r²SCAN predicts that monoclinic C7Si5 in Cm, No. 8 has a unit cell volume of 234.1 Å³ and a number of formula units Z of 2.

EAM (force field) gives orthorhombic TiAuAl in Cmcm, No. 63 (remark: doubtful: it relaxed to a cell whose proportions differ from the given one's by over 8%) a unit cell volume of 214.4 Å³ and a number of atoms in the cell of 12.

rVV10 predicts that monoclinic Cd2SbAsBr2 in Pm, No. 6 has a unit cell volume of 182.1 Å³, a number of formula units Z of 1 and a volume per atom of 30.35 Å³.

r²SCAN gives Sc4Mn4Si3Ge in Pm a unit cell volume of 203.6 Å³ and a number of formula units Z of 1.

r²SCAN predicts that hexagonal MgTi2N3 in P6_3/mcm, No. 193 has a unit cell volume (Z = 4) of 230.6 Å³.

AM05+U predicts that cubic NiHgF3 in Pm-3m, No. 221 has a unit cell volume of 64.02 Å³ and a number of atoms in the cell of 5.

r²SCAN gives K3NaCaCl6 in R-3c a unit cell volume (hexagonal axes) of 1855 Å³, a number of formula units Z of 6 and a volume per atom of 28.10 Å³.

GGA-PBE gives rock-salt SrO in Fm-3m a unit cell volume of 139.6 Å³ and a number of atoms in the cell of 8.

r²SCAN gives rhombohedral Co3AlO6 in R3, No. 146 a unit cell volume (hexagonal axes, Z = 3) of 253.8 Å³.

r2SCAN+rVV10 predicts that rhombohedral ZnSc4As4S in R3m, No. 160 has a unit cell volume (hexagonal axes, 30 atoms) of 791.3 Å³ and a volume per atom of 26.38 Å³.

HSE predicts that TaRu5Si4 in P4/mmm has a unit cell volume (Z = 1) of 128.4 Å³.

GGA-PBEsol gives orthorhombic ordered Hf0.5Zr0.5NbSi2 in Pmmm, No. 47 a unit cell volume (8 atoms) of 130.7 Å³.

r²SCAN predicts that tetragonal beryllium hydride in I-42d, No. 122 has a unit cell volume (Z = 4) of 96.96 Å³.

r²SCAN predicts that Zr2Nb3Si4 in Pnma has a unit cell volume (Z = 4) of 600.8 Å³.

MACE-MPA-0 (machine-learned potential) predicts that tetragonal FeCoAl2 in I4/mmm, No. 139 has a unit cell volume of 92.84 Å³ and a number of formula units Z of 2.

r2SCAN+U+rVV10 gives TlAgMnI4 in I-4 a unit cell volume of 534.9 Å³, a number of atoms in the cell of 14 and a volume per atom of 38.21 Å³.